r²SCAN+rVV10 gives triclinic NiBr2F8 (space group P-1) a mean electron effective mass of 11.00 m_e. r²SCAN+rVV10 gives iridarsenite (IrAs2) (space group P21/c) a formation energy of -0.57 eV/atom. r²SCAN gives the inner-shell 3d electrons of Sr atoms in triclinic strontium gallium oxide (Sr3Ga4O9) (space group P-1) (reference: strontium, in space group 225) a binding energy from the valence band top of 131.19 eV, a binding energy shift of -3.01 eV, an initial state part of the shift of -5.01 eV and a screening part of the shift of 2.00 eV. r²SCAN+U predicts that monoclinic magnesium titanium tantalum oxide (Mg2TiTa2O8) (space group C2/c) has a net magnetic moment of 0.00 μB/atom.